Formula & Symmetry & Theory & Result \\
\hline
trigonal CdPbTe₂ & P3m1 & DFT (PBE) & conventional cell volume 167.8 Å³; number of atoms in the cell 4 \\
cubic Au₄PdY & F4̄3m & DFT (PBEsol) & conventional cell volume (24 atoms) 445.9 Å³ \\
hexagonal GaV₄SiC₂ & P6̄m2 & r2SCAN meta-GGA & conventional cell volume (Z = 1) 91.84 Å³ \\
monoclinic Cu₂RhY₂ & C2/m & r2SCAN meta-GGA & conventional cell volume (Z = 4) 392.6 Å³ \\
hexagonal Ru₇Ta & P6̄m2 & DFT (PBEsol) & conventional cell volume (8 atoms) 110.8 Å³; volume per atom 13.86 Å³ \\
CrRuIrO6 & P42nm & r2SCAN meta-GGA & conventional cell volume 184.3 Å³; number of formula units Z 2 \\
Cu4Hg2Si2S4TeSe3 & P1 & r2SCAN meta-GGA & conventional cell volume (16 atoms) 343.1 Å³ \\
ZnInGaTe4 & I-4 & DFT (PBEsol) & conventional cell volume (Z = 2) 434.8 Å³; volume per atom 31.06 Å³ \\
K2MgPb & P4/nmm & r2SCAN meta-GGA & conventional cell volume 351.5 Å³; number of formula units Z 2 \\
trigonal AlNi₆La₂ & P3̄m1 & r2SCAN meta-GGA & conventional cell volume (9 atoms) 140.8 Å³ \\
Y2MoN4 & P21 & r2SCAN meta-GGA & conventional cell volume (Z = 2) 212.8 Å³; volume per atom 15.20 Å³ \\
paolovite (SnPd₂) & - & r2SCAN meta-GGA & conventional cell volume 201.7 Å³; number of formula units Z 4; volume per atom 16.81 Å³ \\
rhombohedral Ag₅Ge₂ & R3̄m & PET-OMat-S (machine-learned potential) & conventional cell volume (hexagonal axes, Z = 3) 397.1 Å³ \\
tetragonal CdMg₂As₂ & P4̄m2 & DFT (PBE) & conventional cell volume 110.6 Å³; number of formula units Z 1 \\
monoclinic TiCu₃CsS₄ & P2₁/m & r2SCAN+rVV10 & conventional cell volume (Z = 2) 390.4 Å³ \\
triclinic TiSn₂V₃P₆O₂₄ & P1 & r2SCAN+U & conventional cell volume 472.3 Å³; number of atoms in the cell 36 \\
ZrO(CO3) & Pbca & r2SCAN+rVV10 & conventional cell volume (48 atoms) 508.8 Å³ \\
Ti4Ta4SiGe3 & Amm2 & DFT (PBEsol) & conventional cell volume 397.6 Å³; number of formula units Z 2; volume per atom 16.57 Å³ \\
monoclinic Ga₂Ir₄La₃ & C2/m & r2SCAN meta-GGA & conventional cell volume (18 atoms) 387.4 Å³ \\
La2TiFeO6 & P4/mmm & PET-OMat-S (machine-learned potential) & conventional cell volume (10 atoms) 122.1 Å³; volume per atom 12.21 Å³ \\
KBaLaWO6 & F-43m & HSE06 hybrid DFT & conventional cell volume 630.4 Å³; number of formula units Z 4 \\
Cu2CdSnSe2Te2 & Fmm2 & DFT (PBEsol) & conventional cell volume 852.7 Å³; number of formula units Z 4 \\
BiTeBr & P21/m & HSE06+D3(BJ) & conventional cell volume 202.3 Å³; number of formula units Z 2 \\
L21 GaVCo₂ & - & r2SCAN meta-GGA & conventional cell volume (Z = 4) 187.0 Å³ \\
MgSnTeO6 & P312 & DFT (PBEsol) & conventional cell volume (Z = 1) 106.5 Å³ \\
monoclinic Nb₃Hf₃C₅ & Cm & MACE-MPA-0 (machine-learned potential) & conventional cell volume (Z = 2) 283.6 Å³; volume per atom 12.89 Å³ \\
monoclinic CoNi₅Se₁₂ & C2/m & r2SCAN+rVV10 & conventional cell volume (Z = 2) 671.0 Å³; volume per atom 18.64 Å³ \\
rhombohedral Al₃InP₃Sb & R3m & DFT-LDA & conventional cell volume (hexagonal axes) 555.3 Å³; number of formula units Z 3; volume per atom 23.14 Å³ \\
trigonal B₂₂P₃S₄ & P3̄m1 & r2SCAN meta-GGA & conventional cell volume (58 atoms) 607.8 Å³; volume per atom 10.48 Å³ \\
PaNi & Cmcm & DFT (PBEsol) & conventional cell volume (8 atoms) 141.8 Å³ \\
orthorhombic ScPO₄ & Cmmm & MACE-MPA-0 (machine-learned potential) & conventional cell volume (Z = 2) 116.6 Å³ \\
monoclinic Co₃SiGe₃ & Cm & r2SCAN meta-GGA & conventional cell volume 187.8 Å³; number of formula units Z 2 \\